Hg6S3Se2Te (space group P3m1) was studied in Stillinger-Weber (force field), where its unit cell volume equals 327.9 Å³ and its number of atoms in the cell equals 12.
Sr2ZrNbO6 (space group P4/mmm) was studied in PBE, where its conventional cell volume (Z = 1) equals 139.8 Å³ and its volume per atom equals 13.98 Å³.
NaTi3N4 (space group R-3m) was studied in r2SCAN, where its unit-cell volume (hexagonal axes) equals 247.4 Å³ and its number of atoms in the cell equals 24.
Within HSE06, Na2HfBr2I4 (space group C2/m) is found to have a volume of the unit cell (Z = 2) of 734.9 Å³.
Al3GaN4 (space group P3m1) was studied in PBE, where its cell volume V equals 87.51 Å³, its number of formula units Z equals 1 and its volume per atom equals 10.94 Å³.
Within PBEsol, SrBaCu2As2 (space group P-3m1) is found to have a unit cell volume of 137.2 Å³, a number of formula units Z of 1 and a volume per atom of 22.86 Å³.
Within PBE, YSc4Al2N7 (space group I4mm) is found to have a cell volume V (Z = 2) of 318.6 Å³.
CuAlS2 (space group R-3m) was studied in PBEsol, where its cell volume V (hexagonal axes) equals 218.9 Å³, its number of formula units Z equals 3 and its volume per atom equals 18.24 Å³.
ScPdNiGa (space group F-43m) was studied in r2SCAN, where its conventional cell volume equals 236.7 Å³ and its number of formula units Z equals 4.
Y2GaPb2As (space group Amm2) was studied in PET-MAD-S 1.6 (machine-learned potential), where its unit cell volume equals 306.1 Å³ and its number of atoms in the cell equals 12.
ScTiPd4Al2 (space group P4/mmm) was studied in r2SCAN, where its volume of the unit cell (8 atoms) equals 123.7 Å³.
Ba2SrTi3O9 (space group Cmmm) was studied in MACE-MPA-0+D3(BJ) (machine-learned potential), where its conventional cell volume equals 377.5 Å³ and its number of formula units Z equals 2.
Within MACE-MPA-0 (machine-learned potential), AlB2-type magnesium diboride is found to have a volume of the conventional unit cell (Z = 1) of 28.38 Å³.
delafossite PdCoO2 (space group R-3m) was studied in HSE06, where its volume of the conventional unit cell (hexagonal axes, Z = 3) equals 122.0 Å³.
Within PET-OMat-S (machine-learned potential), Ir2Si (space group P-62m) is found to have a unit-cell volume of 128.4 Å³, a number of atoms in the cell of 9 and a volume per atom of 14.26 Å³.
ZnHg4S4Se (space group P1) was studied in PBEsol (remark: doubtful: two programs disagree under PBEsol), where its cell volume V equals 247.9 Å³ and its number of atoms in the cell equals 10.
Na4BaAs2 (space group R-3m) was studied in PBEsol, where its unit cell volume (hexagonal axes, 21 atoms) equals 555.5 Å³.
marcasite iron ditelluride was studied in PET-MAD-S 1.6 (machine-learned potential), where its unit cell volume (6 atoms) equals 127.1 Å³.
copper metasilicate (CuSiO3) (space group Pmma) was studied in r2SCAN+rVV10, where its volume of the conventional unit cell equals 112.1 Å³, its number of atoms in the cell equals 10 and its volume per atom equals 11.21 Å³.
Within HSE06, strontium carbonate (SrCO3) (space group Imm2) is found to have a unit-cell volume (Z = 2) of 138.8 Å³ and a volume per atom of 13.88 Å³.
Sc4ZrAu5 (space group Pmmm) was studied in r2SCAN, where its volume of the unit cell (Z = 2) equals 389.4 Å³.
Ba4In5Bi6 (space group Cmc2_1) was studied in r2SCAN+rVV10, where its cell volume V (60 atoms) equals 2189 Å³.
Within MACE-MPA-0 (machine-learned potential), BaMg2Si2 (space group I4/mmm) is found to have a unit cell volume of 239.2 Å³ and a number of atoms in the cell of 10.
Mn3C2 (space group R-3c) was studied in r2SCAN, where its conventional cell volume (hexagonal axes, 30 atoms) equals 286.2 Å³.